| formula | space group | theory | remark | result |
|---|---|---|---|---|
| Au5Ge2As3 | P2_1, #4 | r2SCAN+rVV10 | - | total magnetic moment per formula unit 0.00 μB |
| Ag24(AsO4)(PO4)7 | I23, #197 | r2SCANh | - | magnetic moment 0.00 μB/formula unit |
| Cs2TlBiF6 | P-3m1, #164 | r²SCAN | - | total magnetic moment per formula unit 0.00 μB |
| RbIrF6 | R-3m, #166 | HSEsol | other calculations of this phase find no net moment | net moment per formula unit 2.0 μB |
| Mn3WO6 | Pa-3, #205 | r2SCAN+U | - | magnetic moment 0.00 μB per formula unit |
| Y2AsS | R-3m, #166 | r²SCAN | - | net moment per formula unit 0.00 μB |
| spinel MnFe2O4 | - | GGA-PBE | - | net magnetic moment 5.00 μB per formula unit |
| Cr23C6 | Fm-3m, #225 | AM05 | - | net magnetic moment 0.00 μB per formula unit |
| LaRu2BiO6 | R32 | WC | another spin order may be lower | total magnetic moment per formula unit 1.76 μB |
| VSnSe4 | P2/m, #10 | LDA | another spin order may be lower | magnetic moment per formula unit 0.80 μB |
| Mg2Cd3Se5 | Cmc2_1, #36 | HSE06 | - | net magnetic moment 0.00 μB/formula unit |
| BaMgAsH | P6_3mc, #186 | GGA-PBE | - | total magnetic moment per formula unit 0.00 μB |
| Tl2Ti5O11 | P2_1/m, #11 | r2SCAN+U+rVV10 | - | net moment per formula unit 0.00 μB |
| KFeF6 | R-3m | GGA-PBEsol | another spin order may be lower | total magnetic moment per formula unit 3.00 μB |
| Rb2UPuSe4 | P2/m, #10 | r2SCAN+rVV10 | - | net moment per formula unit 8.0 μB |
| Ca4AsCl5 | P-3m1, #164 | r²SCAN | - | net moment 0.00 μB/formula unit |
| Hf15N16 | Im-3m, #229 | r2SCAN+rVV10 | - | total spin moment per formula unit 0.00 μB |
| CrIr5 | Cmmm, #65 | GGA-PBEsol | doubtful: two programs disagree under PBEsol | net moment per formula unit 0.78 μB |
| Pd3Fe | C2/m, #12 | WC | another spin order may be lower | magnetic moment per formula unit 4.02 μB |
| Bi3SiS6 | Cmc2_1, #36 | r2SCAN+rVV10 | - | total magnetic moment 0.00 μB per formula unit |
| Co3Zn | P-6m2, #187 | HSE06 | another spin order may be lower | total spin moment 5.49 μB/formula unit |
| YNb4N3 | R-3m, #166 | r²SCAN | - | total spin moment 0.00 μB/formula unit |
| Ga3Al2As5 | C2, #5 | r²SCAN | - | magnetic moment per formula unit 0.00 μB |
| K2ZnSnSe4 | I-42m, #121 | r²SCAN | - | net magnetic moment 0.00 μB per formula unit |
| 2H-TaTe2 | P6_3/mmc, #194 | r2SCAN+rVV10 | - | total spin moment per formula unit 0.00 μB |
| Mg17La2Mn4 | Cm, #8 | GGA-PBE | another spin order may be lower | total spin moment per formula unit 6.88 μB |
| TaC10N2H10Cl4 | C2/m, #12 | r2SCAN+rVV10 | - | magnetic moment 0.00 μB/formula unit |
| sulvanite-type Cu3TaS4 | - | HSE06 | - | net magnetic moment 0.00 μB per formula unit |
| Na4Np3TaN8 | R-3m, #166 | r²SCAN | - | magnetic moment 6.00 μB per formula unit |
| VSbO5 | P4_12_12, #92 | r2SCAN+U+rVV10 | - | total magnetic moment 0.00 μB per formula unit |
| Cr2AlO4 | I4_1/amd, #141 | HSEsol | - | total magnetic moment per formula unit 0.01 μB |
| C30H24MnN4O8 | P-1, #2 | r2SCAN+rVV10 | - | total magnetic moment 5.00 μB/formula unit |